Calculated properties

At the r2SCAN level, Pt$_{2}$TiGe (Pmm2, #25) (remark: the magnetic order is undecided) shows a net magnetic moment of 0.01 μB per formula unit.
According to HSE06, Li$_{2}$FeO$_{3}$ (C2/m, #12) has a net magnetic moment of 0.00 μB per formula unit.
According to r2SCAN, CeSF (P6$_{3}$/mmc, #194) (remark: another spin order may be lower) has a net magnetic moment of 1.00 μB per formula unit.
According to HSE06, Sc$_{2}$Te$_{3}$ (Fddd, #70) has a net magnetic moment of 0.00 μB per formula unit.